r²SCAN run on Li3CrU3S8 (R-3m, #166) finished: cell volume V (hexagonal axes) = 963.5 Å³, number of formula units Z = 3